We ran PBEsol+DMFT on orthorhombic CoFe (Amm2) and found that its electronic specific-heat coefficient γ is 14.102 mJ/(mol K²).
We ran r2SCAN+U on monoclinic InNiNa2O4 (P2/m) and found that its formation energy relative to the convex hull is 65 meV/atom, its total density of states (TDOS) at E_F is 0.12 per eV per atom, its γ_band is 2.32 mJ/(mol K²) and its ρ is 5.27 g/cm3.
We ran r2SCAN+rVV10 on amorphous Sn75Zn14In11 oxide (remark: a learned potential made the glass) and found that its phonon entropy at 300 K is 2.43 k_B per atom and its ZPE is 67.0 meV/atom.
We ran DFT (r2SCAN) on MnPt2Zn6 (C2/m) and found that its formation energy relative to the convex hull is 64 meV/atom, its atomisation energy per atom is 2.96 eV per atom, its total density of states (TDOS) at E_F is 0.26 per eV per atom, its γ_band is 5.58 mJ/(mol K²), its ρ is 10.88 g/cm3 and its formation enthalpy with spin-orbit coupling is -0.348 eV per atom.
When Ta3SiC2 (P63/mmc) is calculated with DFT (r2SCAN), the formation energy relative to the convex hull is 77 meV/atom, the atomisation energy per atom is 7.87 eV per atom, the total density of states (TDOS) at E_F is 0.47 per eV per atom, the γ_band is 6.60 mJ/(mol K²), the ρ is 12.87 g/cm3 and the formation enthalpy with spin-orbit coupling is -0.576 eV per atom.
We ran r2SCAN+U on triclinic VZrSr2O6 (P-1) and found that its heat capacity at 50 K and constant volume is 36 J/(mol K), its heat capacity at 100 K and constant volume is 95 J/(mol K), its heat capacity at 200 K and constant volume is 167 J/(mol K), its heat capacity at 298 K and constant volume is 202 J/(mol K), its heat capacity at 600 K and constant volume is 235 J/(mol K) and its heat capacity at 1000 K and constant volume is 244 J/(mol K).
When 1T-NbSe2 (P-3m1) is calculated with PBEsol+DMFT, the electronic specific-heat coefficient γ is 4.695 mJ/(mol K²). Experiment gives NbSe2 (P63/mmc) a Sommerfeld coefficient of 20.49 mJ/(mol K²).
When tetragonal CoSrPH (P4/nmm) is calculated with DFT (r2SCAN), the formation energy relative to the convex hull is 0.0 meV/atom, the atomisation energy per atom is 3.86 eV per atom, the total density of states (TDOS) at E_F is 0.24 per eV per atom, the γ_band is 2.20 mJ/(mol K²) and the ρ is 4.67 g/cm3.
When tetragonal NiCaGeH (P4/nmm) is calculated with DFT (r2SCAN), the formation energy relative to the convex hull is 30 meV/atom, the atomisation energy per atom is 3.81 eV per atom, the total density of states (TDOS) at E_F is 0.32 per eV per atom, the γ_band is 3.00 mJ/(mol K²) and the ρ is 4.67 g/cm3.
When rhombohedral Al3CoY2 (R-3m) is calculated with DFT (r2SCAN), the formation energy relative to the convex hull is 32 meV/atom, the atomisation energy per atom is 4.42 eV per atom, the total density of states (TDOS) at E_F is 0.53 per eV per atom, the γ_band is 7.50 mJ/(mol K²) and the ρ is 4.63 g/cm3.
We ran DFT (r2SCAN) on Ti3RuS6 (R-3) and found that its formation energy relative to the convex hull is 0.0 meV/atom, its atomisation energy per atom is 5.20 eV per atom, its total density of states (TDOS) at E_F is 0.52 per eV per atom, its γ_band is 12.3 mJ/(mol K²) and its ρ is 4.25 g/cm3.
We ran PBEsol+DMFT on the (100) surface of La2YNi2B2N3 (I4/mmm) (3.6 Å film) and found that its electronic specific-heat coefficient γ is 5.79 mJ/(mol K²).
When trigonal Ga2Au2AgBa (P-3m1) is calculated with DFT (r2SCAN), the formation energy relative to the convex hull is 29 meV/atom, the atomisation energy per atom is 3.40 eV per atom, the total density of states (TDOS) at E_F is 0.39 per eV per atom, the γ_band is 5.46 mJ/(mol K²), the ρ is 9.54 g/cm3 and the formation enthalpy with spin-orbit coupling is -0.503 eV per atom.
We ran PBEsol+DMFT on monoclinic SnVS2Se2 (P2/m) and found that its electronic specific-heat coefficient γ is 14.934 mJ/(mol K²).
We ran PBEsol+DMFT on Hf3TiN2 (Amm2) and found that its electronic specific-heat coefficient γ is 6.966 mJ/(mol K²).
When tetragonal CoV7 (I4/mmm) is calculated with DFT (r2SCAN), the formation energy relative to the convex hull is 12 meV/atom, the atomisation energy per atom is 4.75 eV per atom, the total density of states (TDOS) at E_F is 0.91 per eV per atom, the γ_band is 17.28 mJ/(mol K²) and the ρ is 6.76 g/cm3.